Computed values

compound  symmetry  case  functional  remark  result
triclinic C₂₆H₄₀P₂  P1̄  -  r²SCAN+rVV10  -  elastic stiffness constant C24 2.0 GPa; elastic stiffness constant C25 -1.3 GPa; elastic stiffness constant C26 1.4 GPa; elastic stiffness constant C34 1.3 GPa; elastic stiffness constant C35 0.6 GPa; elastic stiffness constant C36 -1.9 GPa
Ca3Mn2O5  Immm  -  r²SCAN  -  lowest Γ-point phonon frequency excluding acoustic modes (imaginary reported as negative) 112.1 cm-1
Na3Mg2NbO6  C2/m  -  r²SCAN  -  cell volume per atom 10.9 A^3/atom
RbCdFe2Br8  C2/m  -  r²SCAN+U+rVV10  -  principal component of the electric field gradient at the iron site 11.0 ×10²¹ V/m²; EFG asymmetry (Fe) 0.30
monoclinic C₁₅H₁₂BrN₃O  P2₁  -  r²SCAN+rVV10  -  elastic stiffness constant C44 4.5 GPa; elastic stiffness constant C55 4.0 GPa; elastic stiffness constant C66 7.0 GPa; elastic stiffness constant C15 -1.5 GPa; elastic stiffness constant C25 1.1 GPa; elastic stiffness constant C35 -0.6 GPa
YFe6Sn6  P6/mmm  -  r²SCAN  -  g(EF) 0.43 per eV per atom
hexagonal La₄MnOSe₆  P6₃mc  -  r²SCAN  -  E_hull 5 meV/atom; crystal binding energy relative to isolated atoms 5.41 eV per atom; mass density 6.16 g/cc
Pnna BiNbO₄(100) deposited on R3̄m Ca₂AsI(101̄4)  -  -  r²SCAN+rVV10 with HSE06 band edges  -  hole barrier from the film into the substrate -2.78 eV; electron barrier from the substrate into the film -0.738 eV
triclinic C₁₄H₁₂O₅  P1̄  -  HSE  -  calculated electronic band gap 3.56 eV
cubic ScHfRhIr  F4̄3m  -  r²SCAN  -  wavelength of the reflectance dip 500 nm; dip reflectance 32 %
NaAsF6  Fm-3m  holes  r²SCAN with spin–orbit coupling  The holes are so heavy that they may hop rather than move in bands, which the calculation assumes  Seebeck coefficient S at T = 600 K and doping concentration 1e+18 cm⁻³ 894 μV K⁻¹; Seebeck coefficient S at T = 600 K and doping concentration 1e+19 cm⁻³ 696 μV K⁻¹; Seebeck coefficient S at T = 600 K and doping concentration 1e+20 cm⁻³ 497 μV K⁻¹; Seebeck coefficient S at T = 600 K and doping concentration 1e+21 cm⁻³ 298 μV K⁻¹
triclinic CuSc₆Br₁₀  P1̄  -  r²SCAN+rVV10  -  calculated electronic band gap 0.00 eV
Ca4GeBi  C2/c  -  r²SCAN  -  average Bader charge of Ca 1.16 e; average Bader charge of Ge -2.32 e; average Bader charge of Bi -2.30 e
triclinic ZrSe₂Cl₂  P1̄  -  HSE06+D3  -  lowest Γ-point phonon frequency excluding acoustic modes (imaginary reported as negative) 62.28 cm-1
Cs2Y2ZrS6  C2/m  -  r²SCAN+rVV10  -  cell volume per atom 29.6 A^3/atom
SbF3  P212121  -  r²SCAN  -  density of states effective mass for electrons 2.4 m₀; effective density of states for electrons at T = 300 K 9.6e+19 cm⁻³; gap to the next-higher conduction band 0.07 eV; hole mass 2.9 m₀; effective hole mass for density of states calculations 9.3 m₀; Nv at 300 K 7.1e+20 cm⁻³
amorphous Ga₂O₃  -  Mo_Ga  HSE  this method missed its lab check; a learned potential made the glass  site-to-site standard deviation of the vertical transition level (+3 → +2) relative to the valence band maximum 0.33 eV; site-to-site standard deviation of the vertical transition level (+2 → +3) relative to the valence band maximum 0.32 eV; site-to-site standard deviation of the vertical transition level (+1 → +2) relative to the valence band maximum 0.14 eV; site-to-site standard deviation of the vertical transition level (0 → +1) relative to the valence band maximum 0.29 eV; site-to-site standard deviation of the vertical transition level (-1 → 0) relative to the valence band maximum 0.37 eV
ZrTaSi2As2  P4mm  -  r²SCAN  -  wavelength of the reflectance dip 660 nm; dip reflectance 42 %
CaMn2F6  Immm  -  r²SCAN+U  -  G-modulus 34 GPa; tensile modulus 92 GPa
rocksalt GdSb  -  -  r²SCAN+rVV10  -  magnetic moment 0.00 μB/atom
monoclinic Ge₄Sn₂S₃Se₃  Cm  -  MACE-MPA-0 (machine-learned potential)  doubtful: it relaxed to a cell whose proportions differ from the given one's by over 8%  arithmetic mean of the Voigt and Reuss shear moduli 12.19 GPa; aggregate Young's modulus Y (VRH) 31.22 GPa; ν_VRH 0.281; polycrystalline longitudinal sound velocity 2.852 km/s; aggregate shear-wave velocity VS 1.575 km/s; Debye temperature ΘD from the average sound velocity 180.5 K
monoclinic Sc₂MnSi₂  C2/m  -  r²SCAN  -  bulk modulus B0 101 GPa
tetragonal BaTe₂  I4/mcm  electrons  HSE06 with spin–orbit coupling  -  Seebeck coefficient S at T = 300 K and doping concentration 1e+18 cm⁻³ -555 μV K⁻¹; Seebeck coefficient S at T = 300 K and doping concentration 1e+19 cm⁻³ -358 μV K⁻¹; Seebeck coefficient S at T = 300 K and doping concentration 1e+20 cm⁻³ -179 μV K⁻¹; Seebeck coefficient S at T = 300 K and doping concentration 1e+21 cm⁻³ -75 μV K⁻¹
FeClF6  P21  -  r²SCAN+U+rVV10  -  antiferromagnetic ordering temperature 120 K; mean-field transition temperature TMF 302 K; paramagnetic Curie–Weiss temperature -315 K; magnon energy bandwidth 31 meV; fastest spin-wave speed 11 km/s; slowest spin-wave velocity vsw 0.24 km/s
rhombohedral Tb₇RhBr₁₂  R3̄  -  HSE  -  cell volume per atom 33.3 A^3/atom
triclinic AuPS₄  P1̄  -  HSE06 with spin–orbit coupling  -  S (undoped, 900 K) -180 μV K⁻¹
tetragonal ScAsSe  I4/mmm  -  r²SCAN  -  G-modulus 53.2 GPa; tensile modulus 133 GPa; Poisson's ratio 0.25; mass density 5.59 g/cc; bulk modulus −V(∂P/∂V) 89.4 GPa; universal anisotropy 0.55
monoclinic MgMoSe₄  C2/c  -1.5% biaxial strain in the (010) plane  rVV10  -  average DOS within approximately ±0.4 eV of the Fermi level 0.421 states/eV per atom; strain energy 2.708 meV/atom; average of the two in-plane principal stresses (tension taken as positive) -1.130 GPa
orthorhombic BaLa₂Zn₂  Cmmm  -  PET-OMat-S (machine-learned potential)  -  cell volume per atom 33.7 A^3/atom
monoclinic BiInSb₂Se₆  Cm  sheet, 2 layers  MACE-MPA-0+D3(BJ) (machine-learned potential)  -  cleavage energy 0.34 J/m^2
monoclinic Al₇BN₈  Cm  Hᵢ, in the growth that favours it most  r²SCAN with HSE06 band edges  -  formation energy in the -1 charge state with the Fermi level at the valence band maximum 5.09 eV
tetragonal PbGe₃  P4̄m2  on the lattice of SnGe3  r²SCAN  -  lowest Γ-point phonon frequency excluding acoustic modes (imaginary reported as negative) 42.06 cm-1